DFT results

Calculations on K2S [Fm-3m] with LDA (remark: doubtful) yield a harmonic average of the effective mass of holes over crystal directions of 2.743 m0. Calculations on KO3Br [R3m] (+1.2% biaxial strain in the (0001) plane) with PBEsol yield a harmonic average of the effective mass of holes over crystal directions of 1.718 m0, a strain energy E_s of 0.478 meV per atom and a mean biaxial stress (tension positive) of 0.536 GPa. Calculations on Ga4TeSeS2 [P3m1] (-0.8% biaxial strain in the (0001) plane) with vdW-DF2 (remark: doubtful: the gap is so narrow that the bands may be inverted) yield a harmonic average of the effective mass of holes over crystal directions of 0.248 m0. Calculations on KYS2 [R-3m] with GLLB-SC yield a harmonic average of the effective mass of holes over crystal directions of 0.670 m0. With r2SCAN, we obtain for NaCl-type BaS a harmonic average of the effective mass of holes over crystal directions of 0.626 m0. Calculations on NaPCO [R3m] with r2SCAN yield a harmonic average of the effective mass of holes over crystal directions of 1.238 m0. Calculations on CdZn3O4 [P-43m] (on the lattice of MgZn3O4) with PBE+D3(BJ) yield a harmonic average of the effective mass of holes over crystal directions of 0.327 m0. With PBE+D3, we obtain for c-BN (+3% biaxial strain in the (110) plane, other dimensions held) a harmonic average of the effective mass of holes over crystal directions of 0.547 m0, a strain energy E_s of 31.53 meV per atom and a mean biaxial stress (tension positive) of 27.21 GPa. With GLLB-SC, we obtain for BeCdSSe [P3m1] (-0.75% biaxial strain in the (0001) plane) a harmonic average of the effective mass of holes over crystal directions of 0.459 m0. With GLLB-SC, we obtain for Ge3SSeTe [P3m1] a harmonic average of the effective mass of holes over crystal directions of 0.309 m0. Calculations on zinc-blende ZnS [F-43m] (at 4.5 GPa) with PBEsol yield a harmonic average of the effective mass of holes over crystal directions of 0.361 m0. Experiment gives ZnS (zincblende, F-43m) at ambient pressure a hole mass of 0.59 m_e (300 K). Calculations on Si2N2O [Cmc2_1] (at 12 GPa) with LDA yield a harmonic average of the effective mass of holes over crystal directions of 1.320 m0.